Calculated properties

Formula & Symmetry & System & Theory & Remark & Result \\
\hline
tetragonal Cu4Ni2Y & I4/mmm, #139 & - & r²SCAN & - & mean Bader charge (Y) 1.69 e; mean Bader charge (Ni) -0.21 e; mean Bader charge (Cu) -0.32 e \\
Hf6RuTeSe & P-6 & - & vdW-DF-cx & - & density of states within about 0.2 eV of the Fermi level 0.590 states/eV per atom \\
trigonal Ga2Ir2YMg & P-3m1, #164 & +2% biaxial strain in the (0001) plane, other dimensions held & r²SCAN & - & lowest optical phonon at the zone centre (negative if imaginary) 60.94 cm⁻¹ \\
ZnSiAsP & Cc & - & r²SCAN & signs depend on the cell's orientation & Pockels coefficient (r53) 0.17 pm/V; Pockels coefficient (r31) 0.15 pm/V; Pockels coefficient (r62) 0.15 pm/V; Pockels coefficient (r33) -0.02 pm/V \\
BaY2O2 & I4/mmm & (001) surface & r2SCAN+rVV10 & - & surface energy 0.8 J/m² \\
cubic Nb3Ta & Fm-3m, #225 & - & r²SCAN & - & elastic constant (C11) 261 GPa; elastic constant (C12) 143 GPa; elastic constant (C44) 29.8 GPa \\
C6H14Cl2MnN2O4 & P21 & - & r2SCAN+rVV10 & - & elastic constant (C44) 6.6 GPa; elastic constant (C55) 9.7 GPa; elastic constant (C66) 9.5 GPa; elastic constant (C15) 3.8 GPa; elastic constant (C25) 1.2 GPa; elastic constant (C35) 1.8 GPa \\
trigonal TaTi5SiC3 & P3m1, #156 & - & PET-OMat-S (machine-learned potential) & - & volume 14 Å³ per atom \\
MgFeO2 & I41/amd & - & MACE-MPA-0 (machine-learned potential) & doubtful: it relaxed to a cell whose proportions differ from the given one's by over 8% & lowest optical phonon at the zone centre (negative if imaginary) 135.4 cm⁻¹ \\
orthorhombic potassium octahydrotriborate (KB3H8) & Cmcm, #63 & - & r²SCAN & - & field gradient Vzz (K) 1.10 ×10²¹ V/m²; field gradient's asymmetry (K) 0.70; quadrupole coupling size (K) 1.60 MHz; highest NQR line (K) 0.864 MHz \\
orthorhombic rubidium tetraselenotungstate (Rb2WSe4) & Pnma, #62 & - & r2SCAN+rVV10 & - & electron density of states mass 1.1 m_e; effective density of conduction states at 300 K 2.8e+19 per cm³; distance to the next conduction band 0.16 eV; hole mass 1.3 m_e; hole density of states mass 1.7 m_e; effective density of valence states at 300 K 5.4e+19 per cm³ \\
C26H22MnN12 & P-1 & - & r2SCAN+rVV10 & - & bulk modulus 14 GPa \\
Ba2CdBi2 & Ibam & - & r2SCAN+rVV10 & - & mean Bader basin volume (Ba) 31.8 Å³; mean Bader basin volume (Cd) 23.4 Å³; mean Bader basin volume (Bi) 54.8 Å³ \\
Pd5Ge & R32 & - & PET-OMat-S (machine-learned potential) & without LO-TO splitting & highest zone-center phonon frequency 206 cm⁻¹ \\
monoclinic C12H10MgO5S & C2/c, #15 & nitrogen on the oxygen site (NO), site 8f at 0.02 0.24 0.97, in equilibrium with the phases into which the crystal would decompose & r2SCAN+rVV10 with HSE06 band edges & - & formation energy with Fermi level at valence band top (charge 0) 3.18 eV; formation energy with Fermi level at valence band top (charge -1) 4.80 eV \\
rhombohedral Sb2TeCl & R-3m, #166 & - & r2SCAN+rVV10 & - & energy above hull 36 meV/atom; cohesive energy 2.74 eV/atom; density 5.23 g/cm³; formation energy with spin-orbit coupling -0.378 eV/atom \\